Calculated properties

Compound & Space group & Functional & Result \\
\hline
SnPbGe$_{3}$Si$_{3}$ & Pm & AM05 & unit cell volume 200.8 Å³; number of atoms in the cell 8 \\
Ag$_{2}$CuSn & Pmn2$_{1}$ & PBEsol & unit cell volume 134.2 Å³; number of atoms in the cell 8 \\
Ru3Ir2Ni2 & R-3m & MACE-MPA-0 (machine-learned potential) & unit cell volume (hexagonal axes, Z = 3) 281.4 Å³ \\
NaCl-type SnAs & - & SCAN+rVV10 & unit cell volume (Z = 4) 188.1 Å³ \\
SrLaScIrSiO$_{3}$ & P4/nmm & r²SCAN & unit cell volume (Z = 2) 256.3 Å³ \\
MgMoAu$_{2}$ & P4/mmm & PBEsol & unit cell volume (4 atoms) 65.35 Å³; volume per atom 16.34 Å³ \\
Zn4Cd2TeSSe4 & P1 & r²SCAN & unit cell volume (12 atoms) 299.5 Å³ \\
CaF$_{2}$ & P4$_{2}$/mnm & AM05 & unit cell volume (Z = 2) 95.94 Å³ \\
Se$_{2}$Cl$_{2}$ & Pbcn & r²SCAN+D4 & unit cell volume 462.9 Å³; number of formula units Z 4 \\
Ti$_{2}$FeCu & P4/mmm & AM05 & unit cell volume 52.59 Å³; number of atoms in the cell 4 \\
Zr$_{4}$SnC$_{2}$Sb & P$\bar{6}$m2 & r²SCAN & unit cell volume 144.5 Å³; number of atoms in the cell 8 \\
SrNi$_{2}$O$_{5}$ & C2/c & r²SCAN & unit cell volume 766.1 Å³; number of atoms in the cell 64; volume per atom 11.97 Å³ \\
Ba$_{2}$Pd$_{2}$SiGe$_{5}$ & Amm2 & HSE06 & unit cell volume 425.6 Å³; number of atoms in the cell 20 \\
B2 RhGa & - & PBE & unit cell volume 27.98 Å³; number of formula units Z 1 \\
CsZnScSe3 & Cmcm & r²SCAN+rVV10 & unit cell volume (Z = 4) 661.4 Å³ \\
Li$_{3}$TaNb$_{2}$Co$_{3}$Al$_{3}$ & Imm2 & r²SCAN & unit cell volume 310.1 Å³; number of atoms in the cell 24; volume per atom 12.92 Å³ \\
MgCaTe$_{2}$ & P4/mmm & PET-OMAD-S (machine-learned potential) & unit cell volume 114.3 Å³; number of formula units Z 1 \\
Ru$_{2}$Rh & C2/c & PET-MAD-S 1.6 (machine-learned potential) & unit cell volume 162.9 Å³; number of formula units Z 4 \\
Ag8MnGa6GeO8S8 & P1 & r²SCANh & unit cell volume (Z = 1) 599.4 Å³ \\
W$_{4}$Mo$_{4}$Cr & Fmmm & MACE-MPA-0 (machine-learned potential) & unit cell volume (Z = 4) 558.7 Å³ \\
NaICl & P1 & PBEsol & unit cell volume 190.5 Å³; number of formula units Z 2 \\
LaCuZnGa2 & I-4m2 & PET-MAD-S 1.6 (machine-learned potential) & unit cell volume 187.1 Å³; number of atoms in the cell 10; volume per atom 18.71 Å³ \\
Mg2Hg4S3Se3 & P3m1 & r²SCAN & unit cell volume 320.7 Å³; number of formula units Z 1 \\
BaCaPH & P6$_{3}$mc & r²SCAN & unit cell volume (Z = 2) 215.0 Å³; volume per atom 26.87 Å³ \\
TaNiB$_{2}$ & Pnma & r²SCAN & unit cell volume 151.5 Å³; number of atoms in the cell 16 \\
Ba$_{6}$BiB$_{3}$S$_{12}$ & P2$_{1}$/c & optB88-vdW & unit cell volume 2250 Å³; number of formula units Z 4 \\
PdAu$_{2}$Zn & P4mm & r²SCAN+rVV10 & unit cell volume (Z = 1) 62.68 Å³; volume per atom 15.67 Å³ \\
NaPSe$_{3}$ & P$\bar{1}$ & HSE06 & unit cell volume 274.5 Å³; number of formula units Z 2 \\
HfTe & I41md & PET-OMat-S (machine-learned potential) & unit cell volume (8 atoms) 189.0 Å³ \\
Te$_{3}$MoO$_{12}$ & Pmm2 & PBEsol & unit cell volume 219.4 Å³; number of formula units Z 1 \\
MgTiNi$_{2}$ & Fm$\bar{3}$m & HSE06 & unit cell volume (Z = 4) 212.7 Å³ \\
CdZn$_{5}$SeTe$_{5}$ & P3m1 & PET-OMAD-S (machine-learned potential) & unit cell volume 336.4 Å³; number of formula units Z 1; volume per atom 28.04 Å³ \\